First-principles data

Within r²SCAN, Sc3AlO6 (R-3) is found to have a flatness of the equilibrium shape of 1.01, an elongation of the equilibrium shape of 1 and a formation energy of a 5 nm particle of -3.584 eV per atom.